Compound	Space group	Theory	Photodiode bandwidth [GHz]	Bandwidth-efficiency product [GHz]	Saturation current density [A/cm²]	Quantum efficiency at 355 nm [%]
CsHg2Br4 (cesium mercury bromide)	P1	a photodiode's simulation (drift-diffusion, with HSE06's gap and AMSET on r2SCAN's bands)	0.38	0.38	57.0	100